Simulation summary

r²SCAN gives orthorhombic Ba2 In1 Zn3 [Fmmm] an absorption cross section per unit volume of a small sphere in water from 400 to 700 nm of 30 μm²/μm³ and an absorption cross section per unit volume of a small sphere in water from 700 to 1350 nm of 8.1 μm²/μm³.
r²SCAN predicts that tetragonal Ag4 Ba1 La3 [P4/mmm] has an absorption cross section per unit volume of a small sphere in water from 400 to 700 nm of 28 μm²/μm³ and an absorption cross section per unit volume of a small sphere in water from 700 to 1350 nm of 9.8 μm²/μm³.
r2SCAN+rVV10 with HSE06 band edges gives Pt(111) on CaWO4(001) (scheelite structure) an E_c − E_F at the interface of 1.79 eV.
r2SCAN+rVV10 predicts that hexagonal Bi2 Pd1 Sn3 Sr3 [P-62m] has an unscreened plasma energy of the conduction electrons of 4.02 eV, a lowest principal unscreened plasma frequency of 3.59 eV, a lowest plasmon energy ħω_pl of 11.16 eV, a solar absorptance at zero transmittance of 46 %, a T_lum (film thickness 10 nm) of 29 % and a hyperbolic bandwidth of 0.00 eV.
r2SCAN+rVV10 with HSE06 band edges gives O on Sb's site in Ga4SnSb2Se [I-42m] (in the growth that favours it most) a formation energy at the VBM for charge state +1 of 1.95 eV and a formation energy at the VBM for charge state -1 of 2.25 eV.
r²SCAN gives the (100) face of monoclinic O13 Sn3 Ta2 Zn2 [P21/c] a VBM depth below vacuum of 6.06 eV.
PBEsol+D3(BJ) gives monoclinic As4 B1 Cs6 Ga1 [C2] a mean atomic volume of 37.7 Å³ per atom.
r2SCAN+U+rVV10 gives monoclinic Ag3 Br8 Mn1 [C2/m] an avg. Bader vol. (Ag) of 18.1 Å^3, an avg. Bader vol. (Mn) of 12.2 Å^3 and an avg. Bader vol. (Br) of 32.3 Å^3.
r²SCAN predicts that Sc2ZnAl3 [Fmmm] has an imaginary part of the dielectric constant due to interband transitions at 0.5 eV of 32, an imaginary part of the dielectric constant due to interband transitions at 0.75 eV of 26, an imaginary part of the dielectric constant due to interband transitions at 1 eV of 25, an imaginary part of the dielectric constant due to interband transitions at 1.25 eV of 24, an imaginary part of the dielectric constant due to interband transitions at 1.5 eV of 23 and an imaginary part of the dielectric constant due to interband transitions at 2 eV of 18.
B3LYP gives spinel zinc thiochromite [Fd-3m] a G (polycrystalline average) of 46.9 GPa, an aggregate Young's modulus of 119 GPa, a Poisson's ratio (polycrystalline average) of 0.270, a C11 of 136 GPa, a C12 of 61.9 GPa and a C13 of 61.9 GPa.
r²SCAN gives orthorhombic Ta1 V5 W6 [Immm] a d_NN(V–W) of 2.62 angstrom and a d_NN(Ta–W) of 2.71 angstrom.
r²SCAN predicts that tetragonal Al5 Nb1 Ni2 [I4/mmm] has an elastic stiffness constant C11 of 277 GPa, an elastic stiffness constant C12 of 68.7 GPa, an elastic stiffness constant C13 of 100 GPa, an elastic stiffness constant C33 of 246 GPa, an elastic stiffness constant C44 of 114 GPa and an elastic stiffness constant C66 of 90.8 GPa.
r²SCAN predicts that orthorhombic In2 Mg3 Pd1 [Cmmm] has a mean atomic volume of 20.2 Å³ per atom.
r²SCAN gives tetragonal Mg1 Pd4 Zr3 [I4/mmm] a d_NN(Mg–Pd) of 2.79 angstrom and a d_NN(Zr–Pd) of 2.79 angstrom.
r²SCAN predicts that hexagonal Au5 Ba1 [P6/mmm] has a SC transition temperature (mu star = 0.10) of 2.4 K and a SC transition temperature (mu star = 0.16) of 1.3 K.
r²SCAN gives the (10-11) face of rhombohedral Bi1 In6 [R-3] (top layer In, then In and In) a half the trace of the surface stress tensor (tensile positive) of 0.6 N/m.